When spinel MnV2O4 is calculated with r2SCAN+D3 (remark: D3 may have made this false), the lattice constant a is 8.438 Å. Experiment gives it a = 8.52 Å (cubic spinel, 298 K). We ran DFT (r2SCAN) on Cu3 Ni3 Sn2 (Fmmm) and found that its lattice constant a is 7.309 Å, its lattice constant b is 7.493 Å, its lattice constant c is 7.708 Å, its density is 9.505 g/cm³, its mean distance to the nearest neighbour is 2.617 Å and its shortest distance from Cu to its first shell of neighbours is 2.617 Å. When MgGa2SiN4 (I-42m) is calculated with DFT (r2SCAN), the lattice constant a is 4.538 Å, the lattice constant c is 8.505 Å, the density is 4.700 g/cm³ and the mean distance to the nearest neighbour is 1.841 Å. When In substituting for Sn (site 3 of 3) in Sn5BiSe6 (C2/m) (1 in 20) is calculated with DFT (r2SCAN) (remark: doubtful: the cells may differ in a second way, such as a distortion that only some of them made, so their differences needn't come from the stated change), the lattice constant a is 7.397 Å, the lattice constant b is 12.98 Å, the lattice constant c is 7.414 Å and the change in volume per atom is 1.115 %.